Calculated properties

r²SCAN+rVV10 predicts that tetragonal Bi1 I1 Sr1 (space group I4/mmm, No. 139) has a density of 6.66 g/cc, an E_compound − E_competing phases of -28 meV per atom, an E_coh of 3.33 eV atom⁻¹ and a density of states at the Fermi energy of 0.18 per eV per atom.

r²SCAN predicts that tetragonal Cu2 O4 Sc1 (space group P42/mmc, No. 131) has a density of 5.17 g/cc, an E_compound − E_competing phases of 218 meV per atom, an E_coh of 4.91 eV atom⁻¹ and a density of states at the Fermi energy of 0.18 per eV per atom.

r²SCAN+U predicts that KBiFe2O5 (space group P2/c) has a density of 5.39 g/cc and an E_compound − E_competing phases of -13 meV per atom.

r²SCAN+rVV10 predicts that cubic Au1 Ir1 La2 (space group Fm-3m, No. 225) (treated as non-magnetic) has a density of 11.37 g/cc, an E_coh of 5.70 eV atom⁻¹ and a density of states at the Fermi energy of 0.67 per eV per atom.

PBEsol predicts that tetragonal Ag2 Br3 Cl1 Na2 (space group P4/mmm, No. 123) has a density of 4.79 g/cc.

Experimentally, B3 Li1 N6 Sr4 (Im-3m) has a density of 3.797 g/cm³ (cubic, X-ray density). PBE gives cubic B3 Li1 N6 Sr4 (space group Im-3m, No. 229) a density of 3.76 g/cc, an E_compound − E_competing phases of -38 meV per atom and an E_coh of 5.26 eV atom⁻¹.

r²SCAN gives KBaSn4 (space group P-3m1) a density of 4.95 g/cc, an E_compound − E_competing phases of 19 meV per atom, an E_coh of 3.11 eV atom⁻¹ and a density of states at the Fermi energy of 0.46 per eV per atom.

r²SCAN+rVV10 gives orthorhombic Br1 In1 O1 (space group Pmmn, No. 59) a density of 5.49 g/cc, an E_compound − E_competing phases of -2 meV per atom and an E_coh of 3.84 eV atom⁻¹.

r²SCAN+D4 gives trigonal Cd2 Cl6 Zn1 (space group P-31m, No. 162) a density of 4.13 g/cc and an E_compound − E_competing phases of 68 meV per atom.

r²SCAN+U gives tetragonal Cl4 Fe1 Rb2 (space group I4/mmm, No. 139) a density of 3.02 g/cc and an E_compound − E_competing phases of -11 meV per atom.

r²SCAN predicts that Mg2AuGa3 (space group Cmcm) has a density of 6.99 g/cc, an E_coh of 2.75 eV atom⁻¹ and a density of states at the Fermi energy of 0.298 per eV per atom.

r²SCAN+rVV10 predicts that Cu2HgF8 (space group I422) has a density of 5.61 g/cc and an E_coh of 3.05 eV atom⁻¹.

r²SCAN predicts that ScNbO4 (space group C2/m) has a density of 3.69 g/cc and an E_coh of 6.79 eV atom⁻¹.

r²SCAN gives tetragonal N2 Rh1 Ti4 (space group I4/mmm, No. 139) a density of 6.29 g/cc, an E_compound − E_competing phases of 47 meV per atom, an E_coh of 6.21 eV atom⁻¹ and a density of states at the Fermi energy of 0.66 per eV per atom.

r²SCAN+rVV10 gives monoclinic As1 Ge1 W1 (space group C2/m, No. 12) a density of 10.97 g/cc, an E_compound − E_competing phases of 33 meV per atom, an E_coh of 5.20 eV atom⁻¹ and a density of states at the Fermi energy of 0.11 per eV per atom.

r²SCAN+rVV10 predicts that tetragonal Ag2 As1 Cs1 (space group P4/nmm, No. 129) has a density of 5.74 g/cc and an E_coh of 2.84 eV atom⁻¹.

r²SCAN gives triclinic B6 N4 O4 Sn1 (space group P1, No. 1) a density of 3.12 g/cc, an E_compound − E_competing phases of 55 meV per atom and an E_coh of 6.45 eV atom⁻¹.

Measurements on O4 Sr1 Y2 (Pnma) find a density of 5.28 g/cm³ (ceramic, 298 K, bulk density of sintered sample, 98.8% dense). r²SCAN predicts that orthorhombic O4 Sr1 Y2 (space group Pnma, No. 62) has a density of 5.34 g/cc and an E_coh of 6.68 eV atom⁻¹.

PBEsol predicts that tetragonal Mg2 Zr1 (space group I4/mmm, No. 139) has a density of 3.57 g/cc and a density of states at the Fermi energy of 0.83 per eV per atom.

PBE gives monoclinic Ba1 Cs1 S4 V1 (space group P21/m, No. 11) a density of 3.26 g/cc, an E_compound − E_competing phases of -90 meV per atom and an E_coh of 4.33 eV atom⁻¹.

r²SCAN gives monoclinic Fe1 Na1 S2 (space group P21/c, No. 14) a density of 2.68 g/cc, an E_compound − E_competing phases of -11 meV per atom and an E_coh of 3.83 eV atom⁻¹.

r²SCAN predicts that monoclinic Ba1 F2 O2 Ti1 (space group Cc, No. 9) has a density of 4.93 g/cc, an E_compound − E_competing phases of 33 meV per atom and an E_coh of 6.08 eV atom⁻¹.

Experimentally, SrFI (P4/nmm) has a = 4.253, c = 8.833 Å (PbFCl type). PBEsol gives SrFI (space group P4/nmm) a density of 4.937 g/cc, a mean NN distance of 2.785 angstrom, a lattice constant a of 4.203 angstrom, a lattice constant c of 8.892 angstrom and a mean distance between the strontium site and the 4 closest atoms of 2.487 angstrom.

r²SCAN+rVV10 predicts that orthorhombic Bi3 Ca1 La2 (space group Immm, No. 71) has a density of 7.32 g/cc, an E_compound − E_competing phases of 81 meV per atom, an E_coh of 4.15 eV atom⁻¹ and a density of states at the Fermi energy of 0.73 per eV per atom.

r²SCAN+rVV10 predicts that orthorhombic Ba1 Bi1 Sn1 Te5 Tl1 (space group Cmc21, No. 36) has a density of 6.67 g/cc, an E_compound − E_competing phases of 34 meV per atom and an E_coh of 3.24 eV atom⁻¹.

r²SCAN gives NiAs-type PtSb (space group P63/mmc) a density of 12.59 g/cc, an E_compound − E_competing phases of 7 meV per atom, an E_coh of 4.54 eV atom⁻¹ and a density of states at the Fermi energy of 0.45 per eV per atom.

r²SCAN gives LiCd2 (space group Cmcm) a density of 6.68 g/cc, an E_compound − E_competing phases of -8 meV per atom and a density of states at the Fermi energy of 0.31 per eV per atom.

r²SCAN+rVV10 gives cubic F3 Re1 (space group Pm-3m, No. 221) a density of 6.16 g/cc, an E_compound − E_competing phases of 443 meV per atom, an E_coh of 4.29 eV atom⁻¹ and a density of states at the Fermi energy of 0.38 per eV per atom.

r²SCAN predicts that half-Heusler LuNiBi has a density of 11.47 g/cc, an E_compound − E_competing phases of -83 meV per atom and an E_coh of 4.45 eV atom⁻¹.

r²SCAN gives Sr13Ni2Zn4 (space group Immm) a density of 3.30 g/cc and an E_coh of 2.06 eV atom⁻¹.

PBEsol gives hexagonal Co6 Nb1 W1 (space group P-6m2, No. 187) a density of 11.56 g/cc, a mean NN distance of 2.455 angstrom, a lattice constant a of 5.070 angstrom, a lattice constant c of 4.066 angstrom and a mean distance between the niobium site and the 12 closest atoms of 2.543 angstrom.

r²SCAN gives In2AlHTe4 (space group Cm) a density of 4.58 g/cc, an E_compound − E_competing phases of 64 meV per atom and an E_coh of 2.85 eV atom⁻¹.